Computed values

1. orthorhombic tin germanide SnGe (space group #51): DFT-PBEsol unit-cell volume 114.5 Å³, number of formula units Z 2